{"compound": "HfZr2C2", "space_group": "C2/c", "method": "r2SCAN meta-GGA", "theoretical density [g/cc]": 8.26, "E_compound − E_competing phases [meV/atom]": 54, "cohesive energy E_c [eV/atom]": 7.45, "DOS(E_F) [per eV per atom]": 0.45}
{"compound": "Tl₆SnBr₈", "space_group": "Fm-3m, No. 225", "method": "r2SCAN+rVV10", "theoretical density [g/cc]": 5.78, "E_compound − E_competing phases [meV/atom]": 54, "cohesive energy E_c [eV/atom]": 2.85}
{"compound": "TiVPb₂S₈", "space_group": "P-3m1, No. 164", "method": "r2SCAN+D3(BJ)", "theoretical density [g/cc]": 4.978, "mean nearest-neighbour (NN) spacing [Å]": 2.537, "cell parameter a [Å]": 3.602, "c lattice constant [Å]": 22.86, "average of the 6 shortest interatomic distances from the Pb site [Å]": 2.627}
{"compound": "Ta₂Nb₄As₃Bi₃", "space_group": "Cm, No. 8", "method": "r2SCAN meta-GGA", "theoretical density [g/cc]": 10.83, "mean nearest-neighbour (NN) spacing [Å]": 2.685, "cell parameter a [Å]": 12.89, "lattice constant b [Å]": 3.609, "c lattice constant [Å]": 10.89, "lattice parameter β (conventional cell) [°]": 106.4}
{"compound": "Co₂₈Ni", "space_group": "I-43m, No. 217", "method": "r2SCAN meta-GGA", "theoretical density [g/cc]": 9.01, "cohesive energy E_c [eV/atom]": 4.68, "DOS(E_F) [per eV per atom]": 0.77}
{"compound": "SrGaSbO₅", "space_group": "C2/c, No. 15", "method": "r2SCAN meta-GGA", "remark": "elastically unstable", "theoretical density [g/cc]": 5.56}
{"compound": "InGaTe3", "space_group": "Cmc21", "method": "r2SCAN+D3(BJ)", "theoretical density [g/cc]": 5.848, "mean nearest-neighbour (NN) spacing [Å]": 2.674, "cell parameter a [Å]": 4.233, "lattice constant b [Å]": 21.86, "c lattice constant [Å]": 6.962, "Te-site bond distance averaged over the first neighbor shell [Å]": 2.802}
{"compound": "Co₂Pd₃Zn₄", "space_group": "I4/mmm, No. 139", "method": "r2SCAN meta-GGA", "theoretical density [g/cc]": 9.75, "cohesive energy E_c [eV/atom]": 3.45, "DOS(E_F) [per eV per atom]": 0.384}
{"compound": "NaAu₂Al₂", "space_group": "P4/nmm, No. 129", "method": "r2SCAN meta-GGA", "theoretical density [g/cc]": 7.79, "E_compound − E_competing phases [meV/atom]": 39, "cohesive energy E_c [eV/atom]": 3.43, "DOS(E_F) [per eV per atom]": 0.31}
{"compound": "Sc₅Pt₂", "space_group": "C2/c, No. 15", "method": "r2SCAN meta-GGA", "theoretical density [g/cc]": 6.69, "E_compound − E_competing phases [meV/atom]": 39, "cohesive energy E_c [eV/atom]": 5.36, "DOS(E_F) [per eV per atom]": 1.33}
{"compound": "amorphous Ge–Te–S (19 at.% Ge, 72 at.% Te and 9 at.% S)", "method": "r2SCAN+rVV10", "remark": "a learned potential made the glass", "mass per unit volume [g/cc]": 5.16}
{"compound": "LaGaTe₂", "space_group": "Pmc2₁, No. 26", "method": "HSE06 hybrid DFT", "theoretical density [g/cc]": 6.560, "mean nearest-neighbour (NN) spacing [Å]": 2.882, "cell parameter a [Å]": 4.462, "lattice constant b [Å]": 6.259, "c lattice constant [Å]": 8.407, "mean nearest-neighbor distance d_NN(Te) [Å]": 2.793}
{"compound": "Cr₁₉O₄₈", "space_group": "P-1, No. 2", "method": "r2SCAN+U", "theoretical density [g/cc]": 2.80, "E_compound − E_competing phases [meV/atom]": 41}
{"compound": "NaCrTe₂", "space_group": "Fd-3m, No. 227", "method": "r2SCAN+rVV10", "theoretical density [g/cc]": 5.38, "E_compound − E_competing phases [meV/atom]": 32, "cohesive energy E_c [eV/atom]": 3.19}
{"compound": "guanajuatite (Bi₂Se₃)", "measured": "Bi2Se3 (tetradymite, R-3m): density 7.51 g/cm³", "method": "r2SCAN+D4", "theoretical density [g/cc]": 7.18, "E_compound − E_competing phases [meV/atom]": 8}
{"compound": "Ti7Si3", "space_group": "P-1", "method": "r2SCAN meta-GGA", "theoretical density [g/cc]": 4.45, "E_compound − E_competing phases [meV/atom]": 24, "cohesive energy E_c [eV/atom]": 5.30, "DOS(E_F) [per eV per atom]": 0.52}